Compound  Symmetry  Functional  Electric field gradient (EFG) V_zz at aluminum nuclei [×10²¹ V/m²]  Al-site field-gradient asymmetry parameter  Unsigned quadrupole coupling constant (QCC) of Al [MHz]  Highest ν_NQR(Al) [MHz]  Electric field gradient (EFG) V_zz at carbon nuclei [×10²¹ V/m²]  C-site field-gradient asymmetry parameter
Cr3AlC2  P6_3/mmc, #194  DFT (r2SCAN)  -4.05  0.00  14.4  4.31  0.41  0.00